Simulation summary

We ran r2SCAN+rVV10 on KMnSe3Zr in Cmcm, No. 63 and found that its volume of the conventional unit cell (24 atoms) is 593.0 Å³.